DFT results

ScSI [Pmmn]
functional: r²SCAN+D4
calculated density: 3.77 g cm⁻³
energy relative to competing phases: -13 meV per atom

MgZrN2 [I-42d]
functional: r2SCAN
calculated density: 4.17 g cm⁻³
cohesive energy: 5.67 eV atom⁻¹

UIr2Si2 [P4/nmm]
functional: r2SCAN
calculated density: 13.45 g cm⁻³
energy relative to competing phases: 16 meV per atom
cohesive energy: 6.77 eV atom⁻¹
density of states at the Fermi energy: 0.64 per eV per atom

HfCuSiAs [P4/nmm]
functional: r2SCAN
calculated density: 9.03 g cm⁻³
energy relative to competing phases: 12 meV per atom
cohesive energy: 5.04 eV atom⁻¹
density of states at the Fermi energy: 0.15 per eV per atom

Tb3CuSnSe7 [P63]
functional: r2SCAN
calculated density: 6.85 g cm⁻³
energy relative to competing phases: 18 meV per atom
experiment: density = 7.0319 g/cm³ (hexagonal, calculated from lattice parameters)

ice XIc (water)
functional: r²SCAN+rVV10
calculated density: 1.01 g cm⁻³
energy relative to competing phases: -344 meV per atom
cohesive energy: 3.56 eV atom⁻¹
experiment: H2O (ice, P63/mmc): density = 910 kg/m³ (below melting point), cohesive energy = 977.22 kJ/mol (270 K, enthalpy of atomisation from thermochemical data)

ordered Cs0.6Li0.4Cl [P-4m2]
functional: r2SCAN
calculated density: 3.34 g cm⁻³
energy relative to competing phases: 25 meV per atom
cohesive energy: 3.34 eV atom⁻¹

ordered W0.6Mo0.4Cl3 [C2/m]
functional: r²SCAN+U+rVV10
calculated density: 4.39 g cm⁻³
energy relative to competing phases: 0 meV per atom

CsRbBr2 [Fm-3m]
functional: r²SCAN+rVV10
calculated density: 4.30 g cm⁻³
energy relative to competing phases: 10 meV per atom
cohesive energy: 3.15 eV atom⁻¹

CuNiF6 [P-1]
functional: r²SCAN+U
calculated density: 4.56 g cm⁻³

cubic perovskite BaNpO3
functional: r2SCAN
calculated density: 8.05 g cm⁻³

TlIBr [I-4m2]
functional: r²SCAN+rVV10
calculated density: 5.72 g cm⁻³
energy relative to competing phases: 146 meV per atom
cohesive energy: 2.25 eV atom⁻¹
density of states at the Fermi energy: 0.16 per eV per atom

NaAg2SeI [Fmm2]
functional: r²SCAN+rVV10
calculated density: 5.81 g cm⁻³
energy relative to competing phases: 94 meV per atom
cohesive energy: 2.90 eV atom⁻¹

KCaAlF6 [P312]
functional: r2SCAN
calculated density: 2.55 g cm⁻³
cohesive energy: 5.11 eV atom⁻¹

AgTcF7 [Pc]
functional: r²SCAN+rVV10
calculated density: 4.33 g cm⁻³
cohesive energy: 3.74 eV atom⁻¹

RbBa4Sb3O [I4/mcm]
functional: r²SCAN+rVV10
calculated density: 5.11 g cm⁻³
energy relative to competing phases: -32 meV per atom
cohesive energy: 3.90 eV atom⁻¹

KBaF3 [R3c]
functional: r2SCAN
calculated density: 3.55 g cm⁻³
cohesive energy: 4.70 eV atom⁻¹

Bi2InS4Cl [C2/m]
functional: r2SCAN
calculated density: 5.97 g cm⁻³
energy relative to competing phases: -7 meV per atom
cohesive energy: 3.19 eV atom⁻¹

LiAl(CN2)2 [C222]
functional: rev-vdW-DF2
calculated density: 1.88 g cm⁻³

iron antimonate [I41md]
functional: r2SCAN
calculated density: 6.06 g cm⁻³
energy relative to competing phases: -78 meV per atom
cohesive energy: 4.70 eV atom⁻¹
experiment: FeSbO4 (rutile, P42/mnm): density = 6 g/cm³ (powder)

BaCoGe2O6 [Pmmm]
functional: r²SCAN+U
calculated density: 6.19 g cm⁻³
energy relative to competing phases: 324 meV per atom
density of states at the Fermi energy: 0.04 per eV per atom

TaNb2Co2Si3 [Cmcm]
functional: PBE
calculated density: 8.47 g cm⁻³
cohesive energy: 6.42 eV atom⁻¹
density of states at the Fermi energy: 0.66 per eV per atom

gadolinium dichloride [P2/c]
functional: r²SCAN+rVV10
calculated density: 4.80 g cm⁻³
energy relative to competing phases: 110 meV per atom
cohesive energy: 4.61 eV atom⁻¹
density of states at the Fermi energy: 0.18 per eV per atom

LaNiIn [P-62m]
functional: r2SCAN
calculated density: 7.74 g cm⁻³
cohesive energy: 4.16 eV atom⁻¹
density of states at the Fermi energy: 0.94 per eV per atom